Calculated properties

formula, symmetry, system, theory, result
tetragonal strontium copper tellurate, No. 87, temperature: 300, r2SCAN+U, "four-phonon scattering fraction for heat-carrying modes at 300 K from the Boltzmann transport equation with r2SCAN+U 13.6 %; phonon mean free path at 50% cumulative lattice thermal conductivity at 300 K (BTE, r2SCAN+U) 11.6 nm"
tetragonal Cu2SiO4, No. 141, temperature: 300, r2SCAN+U, "four-phonon scattering fraction for heat-carrying modes at 300 K from the Boltzmann transport equation with r2SCAN+U 8.2 %; phonon mean free path at 50% cumulative lattice thermal conductivity at 300 K (BTE, r2SCAN+U) 50.9 nm; gain in phonon thermal conductivity at 300 K with a single isotope per element (r2SCAN with a Hubbard U) 1.8 %"